Calculated properties

Sr3Cu2Zn2Sb4 (P-3m1); r²SCAN+rVV10; ΔE_hull: 0.0 meV per atom; cohesive energy: 3.33 eV atom⁻¹; total DOS at the Fermi energy: 0.02 per eV per atom; bare Sommerfeld coefficient: 0.7 mJ/(mol K²); density: 5.81 g/cm³; energy of formation including the spin-orbit interaction: -0.724 eV atom⁻¹
Au3In2 with 4 of 12 Au atoms replaced by Cu; r²SCAN (remark: it fails the test of stability); relative formation volume ΔV_f/V_elements: -0.86 %; formation energy: -0.1460 eV/atom; energy relative to the lowest-energy decomposition products: 0.0633 eV/atom
Pt9Cu2In (P4/mmm); r²SCAN; ΔE_hull: 18 meV per atom; cohesive energy: 5.33 eV atom⁻¹; total DOS at the Fermi energy: 0.82 per eV per atom; bare Sommerfeld coefficient: 23.0 mJ/(mol K²); density: 18.41 g/cm³; energy of formation including the spin-orbit interaction: -0.198 eV atom⁻¹
1T-vanadium disulfide (VS2); r²SCAN+DMFT at 600 K with a fixed double counting; minimum of the magnetic-ion character at the VBM and at the CBM (DMFT, 0 if gapless or if the gap is set by a wide band): 0.00 %; electronic heat capacity coefficient by DMFT: 9.6 mJ/(mol K²)
CmCu2P2 (P-3m1); r²SCAN; ΔE_hull: 0.0 meV per atom; cohesive energy: 4.44 eV atom⁻¹; total DOS at the Fermi energy: 0.48 per eV per atom; bare Sommerfeld coefficient: 1.35 ×10⁻⁴ k_B/K per atom; density: 8.43 g/cm³; net magnetic moment: 6.61 μB per formula unit
MoO3 (molybdic oxide) (R3c); r²SCAN; C_V,m at 50 K: 10.8 J/(mol K); C_V,m at 100 K: 30.0 J/(mol K); C_V,m at 200 K: 57.6 J/(mol K); C_V,m at 298 K: 72.0 J/(mol K); C_V,m at 600 K: 90.0 J/(mol K); C_V,m at 1000 K: 96.0 J/(mol K) [observed: MoO3 (orthorhombic, Pnma): heat capacity 75 J/(mol K) (298 K)]
CsPaO3 (Pm-3m); PBEsol, harmonic; ω_upper/ω_lower for the first phonon band gap (PBEsol, 1 if none): 1.81; PBEsol zero-point energy: 43.0 meV per atom; vibrational entropy at 298 K (PBEsol): 142.0 J/(mol K); ω_tilt of the octahedra (PBEsol, negative if imaginary): 168 cm⁻¹
Cr2(CN2)3 (R-3c); r²SCAN; C_V,m at 50 K: 13 J/(mol K); C_V,m at 100 K: 53 J/(mol K); C_V,m at 200 K: 126 J/(mol K); C_V,m at 298 K: 168 J/(mol K); C_V,m at 600 K: 222 J/(mol K); C_V,m at 1000 K: 249 J/(mol K)
MnPtSb (F-43m); r²SCAN; ΔE_hull: 0.0 meV per atom; cohesive energy: 4.43 eV atom⁻¹; total DOS at the Fermi energy: 0.30 per eV per atom; bare Sommerfeld coefficient: 2.13 mJ/(mol K²); density: 10.3 g/cm³; energy of formation including the spin-orbit interaction: -0.590 eV atom⁻¹ [observed: density 10.38 g/cm³ (C1b, slowly cooled from 850 C, ordered)]
NiTi3S6 (P-31c); r²SCAN; C_V,m at 50 K: 35 J/(mol K); C_V,m at 100 K: 112 J/(mol K); C_V,m at 200 K: 195 J/(mol K); C_V,m at 298 K: 222 J/(mol K); C_V,m at 600 K: 242 J/(mol K); C_V,m at 1000 K: 247 J/(mol K)
monoclinic lanthanum tantalate (LaTaO4) (P21/c); PBEsol, harmonic; ω_upper/ω_lower for the first phonon band gap (PBEsol, 1 if none): 1; PBEsol zero-point energy: 61.2 meV per atom; vibrational entropy at 298 K (PBEsol): 132.0 J/(mol K)
HfCuSiAs (P4/nmm); r²SCAN; S_vib(50 K): 10.0 J/(mol K); S_vib(100 K): 38.0 J/(mol K); S_vib(200 K): 88.4 J/(mol K); S_vib(298 K): 123.6 J/(mol K); S_vib(600 K): 190.8 J/(mol K); S_vib(1000 K): 240.8 J/(mol K)